Calculations on SnPtS2Se2 (space group Imm2) with PET-OMat-S (machine-learned potential) yield a ΔH_f of -0.38 eV per atom.
Calculations on orthorhombic InVTa (space group Imma) with r2SCAN meta-GGA yield a ΔH_f of 0.21 eV per atom.
Calculations on hexagonal LiNa2Sb (space group P6_3/mmc) with r2SCAN+rVV10 yield a ΔH_f of -0.63 eV per atom.
With AM05, we obtain for rhombohedral Bi2InTlS4 (space group R-3m) (2 + 2 superlattice) a ΔH_f of -0.47 eV per atom.
With r2SCAN-L, we obtain for tetragonal Cs2TeBr4I2 (space group I4/mmm) (remark: doubtful: it includes the strain energy of another functional's geometry) a ΔH_f of -1.23 eV per atom.
With WC, we obtain for tetragonal CoCaGe (space group P4/nmm) (remark: doubtful: it includes the strain energy of another functional's geometry) a ΔH_f of -0.49 eV per atom.
Calculations on Ca2YHfP4 (space group P2/m) with r2SCAN meta-GGA yield a ΔH_f of -1.43 eV per atom.
With r2SCAN meta-GGA, we obtain for rhombohedral CoFe3Nb2 (space group R-3m) a ΔH_f of -0.04 eV per atom.